W9As (P4/nmm) by r2SCAN => conventional cell volume 327.6 Å³, number of formula units Z 2, volume per atom 16.38 Å³
HfSnGe2O8 (C222) by MACE-MPA-0 (machine-learned potential) => conventional cell volume (Z = 2) 303.1 Å³
IrCoZn₆ (Pmm2, No. 25) by r2SCAN+rVV10 => conventional cell volume (Z = 1) 103.4 Å³
Si2H12B2N2 (P21/c) by rVV10 => conventional cell volume (36 atoms) 332.3 Å³, volume per atom 9.229 Å³
Sr₂CaOsO₆ (Fm3̄m, No. 225) by MACE-MPA-0 (machine-learned potential) => conventional cell volume (Z = 4) 574.5 Å³
Mg₂GeSeBr₂Cl₂ (P3m1, No. 156) by r2SCAN => conventional cell volume (8 atoms) 213.1 Å³
Mo6AlSi (Pm-3) by r2SCAN => conventional cell volume 118.8 Å³, number of formula units Z 1
SbB₃N₄ (Pmm2, No. 25) by PBE+D3(BJ) => conventional cell volume (Z = 1) 102.7 Å³
Ag₂HgSiTe₄ (Pmn2₁, No. 31) by LDA => conventional cell volume 481.4 Å³, number of atoms in the cell 16
Lu₃Cu₃AlSi₂ (Cmc2₁, No. 36) by r2SCAN => conventional cell volume (Z = 4) 632.5 Å³
La₂YMnO₆ (P2₁/c, No. 14) by r2SCAN => conventional cell volume (20 atoms) 279.2 Å³
ilmenite-type sodium niobate (R3̄, No. 148) by PBEsol => conventional cell volume (hexagonal axes) 384.0 Å³, number of atoms in the cell 30, volume per atom 12.80 Å³